{"formula": "BiTiS2", "sg": "R-3m", "xc": "r2SCAN", "shortest Ti–S bond length [Å]": 2.45, "shortest Bi–S bond length [Å]": 2.85}
{"formula": "tetragonal VRb₂CsSe₄", "sg": "I-42m, #121", "xc": "r²SCAN+rVV10", "electric field gradient V_zz at Se [×10²¹ V/m²]": 4.95, "η_Q(Se)": 0.09}
{"formula": "triclinic C₁₆H₈Cl₂Cu₂N₄O₂", "sg": "P-1, #2", "xc": "r²SCAN with spin–orbit coupling", "remark": "The undoped crystal's own electrons and holes change the coefficient by 10 μV/K or more up to 10¹⁹ per cm³ at 300 K, up to 10²⁰ at 600 K and up to 10²¹ at 900 K, and the second set's often at heavier doping and lower temperature too. Those values hang on the gap, and on giving electrons and holes the same relaxation time. r2SCAN usually makes a gap too narrow. HSE06 gives these bands a gap of 0.80 eV; The holes are so heavy that they may hop rather than move in bands, which the calculation assumes", "intrinsic S at room temperature [μV/K]": -41, "intrinsic S at 600 K [μV/K]": 95, "intrinsic S at 900 K [μV/K]": 142}
{"formula": "ScAl5N6", "sg": "P-4m2", "case": "+1.6% biaxial strain in the (110) plane", "xc": "MS1", "strain energy per atom [meV atom⁻¹]": 4.011, "direction-averaged in-plane stress σ_ip (positive for tension) [GPa]": 3.759}
{"formula": "orthorhombic ZnRhY", "sg": "Cmcm, #63", "xc": "r2SCAN", "ρλ along the worst axis [×10⁻¹⁶ Ω m²]": 23.5}
{"formula": "trigonal CrMgO₄", "sg": "P3₁21, #152", "xc": "r2SCAN", "D_calc [g/cm³]": 2.40, "ΔE vs. competing phases [meV atom⁻¹]": 92, "cohesion energy [eV per atom]": 4.95}
{"formula": "K2PtSe2", "sg": "Immm", "case": "at 300 K", "xc": "r²SCAN+rVV10", "50% thermal conductivity accumulation frequency at 100 nm grain size [cm^-1]": 56, "90% thermal conductivity accumulation frequency at 100 nm grain size [cm^-1]": 118}
{"formula": "cubic WNiBa₂O₆", "sg": "Fm-3m, #225", "xc": "r²SCAN+rVV10", "remark": "in its own antiferromagnetic order", "total magnetic moment per atom [μB per atom]": 0.0}
{"formula": "orthorhombic AgSrGe", "sg": "Imm2, #44", "xc": "r2SCAN", "imaginary part of the interband dielectric function at 0.5 eV": 16, "imaginary part of the interband dielectric function at 0.75 eV": 8.8, "imaginary part of the interband dielectric function at 1 eV": 8.5, "imaginary part of the interband dielectric function at 1.25 eV": 9.2, "imaginary part of the interband dielectric function at 1.5 eV": 11, "imaginary part of the interband dielectric function at 2 eV": 18}
{"formula": "orthorhombic AuAg₂PS₄", "sg": "Fmm2, #42", "xc": "r2SCAN", "∂E_g/∂p [meV/GPa]": 41.1, "computed slope of E_g versus the natural logarithm of volume [eV]": -1.84, "computed direct-gap volume deformation potential a_V [eV]": -0.59, "modulus of hydrostatic compression [GPa]": 44.8}
{"formula": "trigonal SnHfCrO₆", "sg": "P-31c, #163", "xc": "r²SCAN+U", "Cr magnetic moment [μB]": 1.75}
{"formula": "C10H8N4O14SYb2", "sg": "C2/c", "xc": "r²SCAN+rVV10", "hole density-of-states effective mass [m_e]": 3.8, "VB effective density of states at room temperature [per cm³]": 1.9e+20, "energy separation to the next valence band of the same spin [eV]": 0.00, "splitting between the highest spin-up and highest spin-down valence states [eV]": 0.02}
{"formula": "VP4", "sg": "C2/c", "xc": "r2SCAN", "energy separation to the next valence band of the same spin [eV]": 0.01}
{"formula": "rhombohedral BeZn₃S₄", "sg": "R3m, #160", "xc": "r²SCAN with spin–orbit coupling", "valence-band spin-splitting energy [meV]": 0.00, "spin-splitting energy ΔE (CB) [meV]": 0.00}
{"formula": "monoclinic Ti₄BiS₈", "sg": "C2, #5", "xc": "r2SCAN", "computed direct-gap volume deformation potential a_V [eV]": 1.31, "volume scaling exponent of the magnetic moment": 0.43, "modulus of hydrostatic compression [GPa]": 50.9}
{"formula": "cubic Ti₃Ge", "sg": "Pm-3m, #221", "xc": "HISS", "computed VBM–CBM gap [eV]": 0.0}